First-principles data

Within SevenNet-l3i5 (machine-learned potential), PbCdSSe (P4/mmm) is found to have a unit-cell volume of 102.6 Å³ and a number of atoms in the cell of 4.
Hf2ZrRu3Ge2Si (Amm2) was studied in r2SCAN+SOC, where its cell volume V (18 atoms) equals 288.0 Å³.
Within r²SCAN, orthorhombic EuWB4 (Cmmm, no. 65) is found to have a unit cell volume of 261.8 Å³ and a number of formula units Z of 4.
Within r2SCANh, triclinic AlTe8Se7O32 (P1, no. 1) is found to have a unit cell volume of 759.8 Å³ and a number of formula units Z of 1.
Within PBE, monoclinic Sn4Sb2BrCl (P2/m, no. 10) is found to have a volume of the unit cell (8 atoms) of 252.4 Å³.
orthorhombic CuAlSeTe (I212121, no. 24) was studied in PBEsol+D3(BJ), where its cell volume V (16 atoms) equals 372.6 Å³ and its volume per atom equals 23.29 Å³.
Within mBEEF, tetragonal ZnCu4S4Te (I-4, no. 82) is found to have a volume of the unit cell of 385.9 Å³ and a number of formula units Z of 2.
orthorhombic caesium zirconate (Cmcm, no. 63) was studied in HSE06, where its unit cell volume equals 524.4 Å³ and its number of formula units Z equals 4.
Within PET-OMat-S (machine-learned potential), hexagonal ZrAlGe (P-62m, no. 189) is found to have a unit cell volume (Z = 3) of 161.5 Å³ and a volume per atom of 17.95 Å³.
Within r²SCAN, orthorhombic Ba3Mg2In (Cmmm, no. 65) is found to have a cell volume (Z = 2) of 487.8 Å³.
Within r2SCAN+D4, Sb8Te3 (R-3m) is found to have a conventional cell volume (hexagonal axes) of 1112 Å³ and a number of atoms in the cell of 33.
Within r²SCAN, cubic TiFe3Co8Ge4 (Pm-3m, no. 221) is found to have a unit cell volume of 188.2 Å³ and a number of formula units Z of 1.
Within LDA, rhombohedral zirconium ditelluride (R-3m, no. 166) is found to have a conventional cell volume (hexagonal axes) of 268.3 Å³ and a number of atoms in the cell of 9.
Cr2H3(NH2)3 (Cmm2) was studied in r2SCAN+rVV10, where its unit cell volume equals 256.8 Å³ and its number of atoms in the cell equals 28.
Within PBEsol, Co4Pd3Ni3 (P3m1) is found to have a cell volume V (Z = 1) of 118.7 Å³.
cubic LaAg4Zn (F-43m, no. 216) was studied in r²SCAN, where its volume of the conventional unit cell (24 atoms) equals 490.6 Å³.
TaRuAu (I4mm) was studied in r²SCAN, where its conventional cell volume equals 97.96 Å³ and its number of formula units Z equals 2.
triclinic InNbO3 (P1, no. 1) was studied in HSE06, where its unit-cell volume (Z = 4) equals 301.0 Å³.
Within HSE06, rhombohedral AuCrS2 (R-3m, no. 166) is found to have a cell volume (hexagonal axes, Z = 3) of 233.2 Å³ and a volume per atom of 19.44 Å³.
Within PET-MAD-S 1.6 (machine-learned potential), orthorhombic VTi3Si2Ge2 (Pmmm, no. 47) is found to have a volume of the unit cell of 117.9 Å³, a number of atoms in the cell of 8 and a volume per atom of 14.74 Å³.
Within PBEsol, orthorhombic niobium metal (Cccm, no. 66) is found to have a volume of the conventional unit cell (12 atoms) of 215.3 Å³.
tetragonal Y2SnS (I41/amd, no. 141) was studied in r2SCAN+D3(BJ), where its unit cell volume equals 408.9 Å³ and its number of atoms in the cell equals 16.
Within r²SCAN, rhombohedral Pb2DySbO6 (R-3, no. 148) is found to have a cell volume (hexagonal axes, 30 atoms) of 432.3 Å³.
Within r²SCAN, tetragonal Nb9Bi (P4/nmm, no. 129) is found to have a volume of the conventional unit cell of 388.6 Å³ and a number of formula units Z of 2.